Simulation summary

Calculations on W9S16 (Cmcm) with r²SCAN+rVV10 yield a magnetic moment per formula unit of 0.00 μB.
Calculations on VPtS2Se2 (C2/m) with PBE+D3(BJ) (remark: another spin order may be lower) yield a magnetic moment per formula unit of 1.18 μB.
Calculations on ZnGaSnSb3 (Cm) with r²SCAN+rVV10 yield a magnetic moment per formula unit of 0.00 μB.
With DFT-r2SCAN, we obtain for NbGa2 (Cmcm) a magnetic moment per formula unit of 0.00 μB.
Calculations on VGa15Bi8P8 (C2) with r²SCAN+rVV10 yield a magnetic moment per formula unit of 0.00 μB.
With r²SCAN+rVV10, we obtain for MgCrSb (P4/nmm) a magnetic moment per formula unit of 0.00 μB.
Calculations on SmMgTl (P-62m) with DFT-r2SCAN (remark: 4f moments left out) yield a magnetic moment per formula unit of 0.00 μB.
Calculations on La2VMnS6 (Fm-3m) with DFT (LDA) (remark: not the ground state) yield a magnetic moment per formula unit of 5.16 μB.
With DFT-r2SCAN, we obtain for BaSr3 (Fm-3m) a magnetic moment per formula unit of 0.00 μB.
Calculations on PbScPuO6 (P-31c) with r²SCAN+U yield a magnetic moment per formula unit of 0.00 μB.
Calculations on Y2AuZn2Sn (P3m1) with DFT-r2SCAN yield a magnetic moment per formula unit of 0.00 μB.
Calculations on ScCoPdIn (F-43m) with r²SCAN+rVV10 (remark: other calculations of this phase find no net moment) yield a magnetic moment per formula unit of 1.17 μB.
Calculations on Ag2Cr3Se4S2Te (P3) with WC (remark: another spin order may be lower) yield a magnetic moment per formula unit of 1.95 μB.
With DFT-r2SCAN, we obtain for Nb5Au7 (P3m1) a magnetic moment per formula unit of 0.00 μB.
Calculations on FeIr7 (Fm-3m) with DFT-HSE06 yield a magnetic moment per formula unit of 0.00 μB.
With r²SCAN+rVV10, we obtain for BaSrI4 (Imma) a magnetic moment per formula unit of 0.00 μB.
With DFT-HSE06, we obtain for weberite-type Gd3NbO7 (C2221) (remark: other calculations of this phase find no net moment) a magnetic moment per formula unit of 21.00 μB.
Calculations on CuFe (P-6m2) with DFT-PBE (remark: another spin order may be lower) yield a magnetic moment per formula unit of 2.33 μB.
Calculations on Gd3Co6Al2 (Im-3m) with PBE+U (remark: another spin order may be lower) yield a magnetic moment per formula unit of 17.17 μB.
Calculations on cubic CoZrF6 with HSE03 (remark: other calculations of this phase find no net moment) yield a magnetic moment per formula unit of 3.00 μB.
Calculations on TaOs (Cmmm) with DFT-r2SCAN yield a magnetic moment per formula unit of 0.00 μB.
With r²SCAN+U, we obtain for Ba15Cu8VO24 (C2) a magnetic moment per formula unit of 1.00 μB.
With DFT-r2SCAN, we obtain for Ba4ZnAl3 (Pmm2) a magnetic moment per formula unit of 1.25 μB.
Calculations on Ba3CdCo2O6 (Pnma) with r²SCAN+U yield a magnetic moment per formula unit of 0.00 μB.